Calculated properties

According to MACE-MPA-0 (machine-learned potential), Y3Se2S2 (C2/m) has a unit cell volume of 379.6 Å³ and a number of atoms in the cell of 14. At the DFT-LDA level, Be4Se3S (P-43m) shows a unit cell volume of 125.2 Å³ and a number of formula units Z of 1.